formula & symmetry & theory & result \\
\hline
orthorhombic Nb$_5$Fe & Cmmm & MACE-MPA-0 (machine-learned potential) & unit cell volume (Z = 2) 204.8 Å³ \\
Tl2PtBr2Cl4 & I4/mmm & PBEsol & cell volume 478.6 Å³; number of atoms in the cell 18 \\
B20 PtAl & P2$_1$3 & EAM (force field) & conventional cell volume (8 atoms) 122.5 Å³ \\
Eu(OH)3 & P-1 & r2SCAN+rVV10 & cell volume (14 atoms) 126.7 Å³; volume per atom 9.050 Å³ \\
tetragonal La$_2$Pd$_5$Si$_2$ & P4/mmm & r2SCAN & volume of the unit cell 166.5 Å³; number of atoms in the cell 9 \\
rhombohedral MgZnO$_2$ & R$\bar{3}$m & PBEsol & unit cell volume (hexagonal axes, 12 atoms) 114.3 Å³ \\
monoclinic K$_2$Ag$_8$MnAl$_5$F$_{28}$ & P2/m & r2SCAN+rVV10 & volume of the unit cell (Z = 1) 556.6 Å³; volume per atom 12.65 Å³ \\
wurtzite AlAs & P6$_3$mc & GFN1-xTB (tight binding) & cell volume V (Z = 2) 86.75 Å³ \\
tetragonal TlBO$_2$ & P4$_1$ & r2SCAN & unit cell volume 517.1 Å³; number of formula units Z 8; volume per atom 16.16 Å³ \\
tetragonal Na$_2$CAs$_2$ & I4/mmm & PBEsol & unit cell volume (Z = 2) 310.2 Å³ \\
tetragonal CdZrN$_2$ & I4$_1$/amd & PBEsol & cell volume V (16 atoms) 202.2 Å³ \\
half-Heusler ZrPdPb & F-43m & r2SCANh & cell volume V 264.7 Å³; number of atoms in the cell 12 \\